First-principles data

Q: What does r2SCAN + spin-orbit coupling give for conduction-band electrons in orthorhombic Ge1 Na2 O3 (Cmc2₁, no. 36)?
A: The Seebeck coefficient at 600 K (doping 1e+18 per cm³) is -477 μV/K, the Seebeck coefficient at 600 K (doping 1e+19 per cm³) is -282 μV/K and the Seebeck coefficient at 600 K (doping 1e+20 per cm³) is -112 μV/K.

Q: What does r2SCAN+rVV10 give for PdTe2O5 (C2/c) (at 300 K)?
A: The cubic forces at classical thermal displacements percent of harmonic is 16, the four phonon percent of heat carrying phonons scattering is 7 and the tunnelling percent of conductivity is 10.